Computed values

r2SCAN+U predicts that orthorhombic Ba<sub>2</sub>Sr<sub>2</sub>Fe<sub>4</sub>O<sub>11</sub> in No. 65 has a vibrational entropy at 50 K of 23 J/(mol K), a vibrational entropy at 100 K of 103 J/(mol K), a vibrational entropy at 200 K of 283 J/(mol K), a vibrational entropy at 298 K of 431 J/(mol K), a vibrational entropy at 600 K of 733 J/(mol K) and a vibrational entropy at 1000 K of 967 J/(mol K).
r²SCAN predicts that La2IrPdGe4 in Amm2 has a hull distance of 2 meV per atom, a crystal binding energy relative to isolated atoms of 5.21 eV per atom, an electronic DOS g(E<sub>F</sub>) of 0.48 per eV per atom, a band-structure Sommerfeld coefficient γ<sub>band</sub> of 9.12 mJ/(mol K²), a crystal density of 8.57 g cm⁻³ and a formation energy with SOC of -0.885 eV per atom.
PBEsol+DMFT gives orthorhombic Ti<sub>2</sub>Au<sub>3</sub> in No. 63 an electronic specific heat coefficient of 41.080 mJ/(mol K²).
r²SCAN gives tetragonal Mg<sub>3</sub>PdPt<sub>12</sub> in No. 123 a hull distance of 0.0 meV per atom, a crystal binding energy relative to isolated atoms of 5.33 eV per atom, an electronic DOS g(E<sub>F</sub>) of 0.82 per eV per atom, a band-structure Sommerfeld coefficient γ<sub>band</sub> of 30.7 mJ/(mol K²), a crystal density of 17.27 g cm⁻³ and a formation energy with SOC of -0.467 eV per atom.
r2SCAN, harmonic, at constant volume gives tetragonal Mn<sub>2</sub>Rh in No. 139 a r2SCAN harmonic phonon heat capacity at 298 K of 69.9 J/(mol K).
PBEsol+DMFT gives trigonal Rh<sub>2</sub>CuAl<sub>9</sub> in No. 164 an electronic specific heat coefficient of 15.55 mJ/(mol K²).
PBEsol+DMFT predicts that monoclinic TaV<sub>5</sub> in No. 12 has an electronic specific heat coefficient of 35.358 mJ/(mol K²).
r²SCAN gives Ag2Au3Zn7 in P2/m a hull distance of 90 meV per atom, a crystal binding energy relative to isolated atoms of 2.27 eV per atom, an electronic DOS g(E<sub>F</sub>) of 0.22 per eV per atom, a band-structure Sommerfeld coefficient γ<sub>band</sub> of 6.1 mJ/(mol K²), a crystal density of 10.85 g cm⁻³ and a formation energy with SOC of -0.084 eV per atom.
r2SCAN, quasi-harmonic to first order, at constant pressure, with the electrons' part, if any predicts that monoclinic Sc<sub>2</sub>GeO<sub>5</sub> in No. 15 has a heat capacity at constant pressure at 300 K (r2SCAN) of 147.2 J/(mol K).
r²SCAN gives tetragonal MnNi<sub>3</sub> in No. 139 a hull distance of 29 meV per atom, a crystal binding energy relative to isolated atoms of 4.47 eV per atom, an electronic DOS g(E<sub>F</sub>) of 0.62 per eV per atom, a band-structure Sommerfeld coefficient γ<sub>band</sub> of 5.84 mJ/(mol K²) and a crystal density of 8.56 g cm⁻³.
a learned potential, harmonic, on a structure that the potential relaxed and DFT didn't predicts that monoclinic BaZr<sub>5</sub>O<sub>11</sub> in No. 14 has an upper-to-lower edge frequency ratio of the lowest phonon band gap (machine-learning potential, 1 if no gap) of 1.05, an E<sub>ZP</sub> (ML potential) of 65.3 meV per atom and a vibrational entropy at 298 K from a machine-learning potential of 338 J/(mol K).
PBEsol+DMFT gives tetragonal Co<sub>2</sub>Cu<sub>2</sub>Al (001) in No. 139 (thickness t = 7.1 Å) an electronic specific heat coefficient of 37.355 mJ/(mol K²).
PBEsol+DMFT gives tetragonal Ti<sub>2</sub>Co<sub>4</sub>GaAl in No. 123 (P4/mmm ordered phase, 33% dissimilar pairs) an electronic specific heat coefficient of 19.216 mJ/(mol K²).
r2SCAN+rVV10 predicts that amorphous As<sub>11</sub>Sb<sub>17</sub>Se<sub>61</sub>S<sub>11</sub> (remark: a learned potential made the glass) has a vibrational entropy at 300 K of 5.14 k_B per atom and a zero point energy E<sub>ZP</sub> of 25.4 meV per atom.
r²SCAN gives AuIn<sub>2</sub> with zinc occupying 1 out of 7 gold sites a volume change vs. the unreacted elements of 1.67 %, a formation energy (E<sub>form</sub>) of -0.269 eV/atom and an energy above the convex hull of competing phases of -0.0018 eV/atom.
PBEsol+DMFT gives cubic Co<sub>4</sub>CuSe<sub>8</sub> in No. 216 ((111) in-plane biaxial strain of -1%) an electronic specific heat coefficient of 23.09 mJ/(mol K²).